Computed values

Fe₄Co₈Al₃Si (space group Pm-3m) by PBEsol → volume of the conventional unit cell 176.4 Å³, number of formula units Z 1
Ge₆SiC (space group P3m1) by HISS+SOC → volume of the conventional unit cell 154.6 Å³, number of atoms in the cell 8
ZrNiSi₂ (space group Cmcm) by PBEsol → volume of the unit cell (16 atoms) 229.6 Å³, volume per atom 14.35 Å³
ordered In₀.₅Al₀.₅Sb (space group P-4m2) by PBEsol → conventional cell volume 127.3 Å³, number of atoms in the cell 4
Ca3Mg (space group Cmcm) by MACE-MPA-0 (machine-learned potential) → unit cell volume (16 atoms) 601.1 Å³
Fe₅IrSi₂ (space group P-4m2) by AM05 → cell volume (8 atoms) 89.32 Å³
KClF₂ (space group R-3m) by r2SCAN+D3(BJ)-ATM → unit cell volume (hexagonal axes, Z = 3) 270.0 Å³, volume per atom 22.50 Å³
B20 PtAl (space group P2₁3) by r2SCAN → unit cell volume (8 atoms) 116.1 Å³, volume per atom 14.51 Å³
Nb2Mo2S7Se (space group Cm) by r2SCAN+D3(BJ) → conventional cell volume 455.0 Å³, number of atoms in the cell 24
YZn2Sn2 (space group Cmcm) by r2SCAN → volume of the conventional unit cell 425.2 Å³, number of atoms in the cell 20
Li₂CrF₄ (space group C2/m) by PBEsol → conventional cell volume 153.1 Å³, number of formula units Z 2
EuAgGa₃ (space group I4mm) by PBEsol (remark: not the ground state) → volume of the conventional unit cell 198.6 Å³, number of formula units Z 2
Th2SiN4 (space group P21/m) by r2SCAN → unit cell volume 214.2 Å³, number of formula units Z 2
Mg₆CuZn (space group I4/mmm) by BLYP → volume of the conventional unit cell (16 atoms) 327.9 Å³, volume per atom 20.50 Å³
In₅AlP₅Sb (space group P3m1) by PBEsol → cell volume 311.0 Å³, number of atoms in the cell 12, volume per atom 25.92 Å³
Mo2SeS3 (space group P63/mmc) by r2SCAN+rVV10 → unit cell volume 449.5 Å³, number of atoms in the cell 24
VW₂ (space group P2₁/m) by r2SCAN → cell volume V (Z = 2) 90.56 Å³
Ruddlesden–Popper NaYTiO₄ (space group P-42₁m) by r2SCAN+rVV10 → unit-cell volume 346.1 Å³, number of atoms in the cell 28
alpha-GeTe (space group R3m) by r2SCAN+rVV10 → unit cell volume (hexagonal axes) 163.3 Å³, number of formula units Z 3
ZnTiSb2O6 (space group P-1) by r2SCAN+rVV10 → unit cell volume 540.0 Å³, number of formula units Z 4, volume per atom 13.50 Å³
Ba3Sn2TiO9 (space group P4/mmm) by rigid-ion Morse (force field) → conventional cell volume 204.6 Å³, number of atoms in the cell 15
ruthenium(IV) oxide (space group P4₂/mnm) by vdW-DF2 → unit cell volume (Z = 2) 67.92 Å³, volume per atom 11.32 Å³
CsFeTiO₄ (space group I-4) by r2SCAN+U → cell volume (Z = 2) 292.3 Å³
NbCu₇ (space group Fm-3m) by PBEsol → cell volume 397.3 Å³, number of atoms in the cell 32, volume per atom 12.42 Å³